[DFT-r2SCAN] monoclinic RbTlBeF4 (space group P2_1/m, #11): average QTAIM charge of Rb = 0.91 e, average QTAIM charge of Tl = 0.88 e, average QTAIM charge of Be = 1.78 e, average QTAIM charge of F = -0.89 e
[r2SCAN + spin-orbit coupling] tetragonal BaAg2SiSe4 (space group I-42m, #121), conduction-band electrons (remark: The undoped crystal's own electrons and holes change the coefficient by 10 μV/K or more up to 10¹⁸ per cm³ at 900 K, and the second set's often at heavier doping and lower temperature too. Those values hang on the gap, and on giving electrons and holes the same relaxation time. r2SCAN usually makes a gap too narrow. HSE06 gives these bands a gap of 1.21 eV): Seebeck coefficient α for a doping density of 1e+18/cm³ at 600 K = -373 uV/K, Seebeck coefficient α for a doping density of 1e+19/cm³ at 600 K = -187 uV/K, Seebeck coefficient α for a doping density of 1e+20/cm³ at 600 K = -61 uV/K
[DFT-r2SCAN] Ba2Ag2Zn (space group C2/m): EFG tensor eigenvalue Vzz for Zn = 4.92 ×10²¹ V/m², ηQ(Zn) = 0.17, unsigned quadrupole coupling constant (QCC) of Zn = 14.5 MHz, highest nuclear quadrupole resonance frequency of zinc = 4.33 MHz
[r2SCAN+rVV10 with HSE06 band edges] tetragonal MgCd4Se5 (space group I-4, #82), H interstitial, under the most favorable growth conditions for the defect: energy of defect formation with the Fermi level at the gap centre = 1.49 eV